Computed values

compound & space group & method & result \\
\hline
Ni-Ru compound NiRu & P4/mmm, No. 123 & DFT (r2SCAN) & unit-cell volume 24.11 Å³; number of formula units Z 1 \\
Sb4Te3 & R-3m, No. 166 & optB86b-vdW & unit-cell volume (hexagonal axes, Z = 6) 1348 Å³ \\